Calculated properties

Compound, Space group, Functional, Remark, Uniaxial magnetocrystalline anisotropy constant Ku (positive for easy axis) [MJ/m³], Orbital magnetic moment μL of the most magnetic species [μB], Poisson's ratio νH in the Hill approximation, Polycrystalline longitudinal sound velocity [km/s], vt (polycrystal) [km/s], ΘD (elastic) [K]
Fe2Co3MnNi2, Cmmm, LDA, not the ground state; doubtful, 0.736, 0.055, 0.255, 6.791, 3.896, 596.1